Calculated properties

- BiNaSe2 (Fd-3m, no. 227): PBE ρ_calc 5.88 g/cm^3, energy above the lowest-energy combination of other phases -62 meV atom⁻¹, cohesion energy 2.95 eV atom⁻¹ [lab value: BiNaSe2 (NaCl type, disordered cations, Fm-3m): density 6.4 g/cm³ (powder, pycnometer)]
- Si5C2N4 (P31m, no. 157): PBE ρ_calc 3.05 g/cm^3, energy above the lowest-energy combination of other phases 21 meV atom⁻¹, cohesion energy 6.15 eV atom⁻¹
- MnMgN2 (I41/amd, no. 141): r2SCAN ρ_calc 4.85 g/cm^3, cohesion energy 4.35 eV atom⁻¹, electronic density of states at the Fermi level N(E_F) 0.088 per eV per atom
- NbFe9O16 (P21, no. 4): r2SCAN+U ρ_calc 4.73 g/cm^3, energy above the lowest-energy combination of other phases 78 meV atom⁻¹
- strontium dihydroxide (Cmc21, no. 36): r2SCAN+rVV10 ρ_calc 3.57 g/cm^3, energy above the lowest-energy combination of other phases 69 meV atom⁻¹, cohesion energy 4.41 eV atom⁻¹
- CrSO3 (Pnma, no. 62): PBE ρ_calc 3.33 g/cm^3, energy above the lowest-energy combination of other phases 313 meV atom⁻¹, cohesion energy 4.49 eV atom⁻¹
- Sc2NBr2 (P-3m1, no. 164): r2SCAN+rVV10 ρ_calc 4.64 g/cm^3, energy above the lowest-energy combination of other phases 7 meV atom⁻¹, cohesion energy 5.20 eV atom⁻¹, electronic density of states at the Fermi level N(E_F) 0.33 per eV per atom
- AlB2-type niobium diboride: r2SCAN ρ_calc 6.87 g/cm^3, cohesion energy 7.03 eV atom⁻¹, electronic density of states at the Fermi level N(E_F) 0.33 per eV per atom [lab value: density 6.98 g/cm³ (hexagonal), cohesive energy 7.05 eV per atom (hexagonal, atomization energy from thermochemical data at 298 K)]